Simulation summary

compound; symmetry; theory; Sommerfeld constant [mJ/(mol K²)]
Co4Pd4PtRu4; I4/m; PBEsol+DMFT; 120.28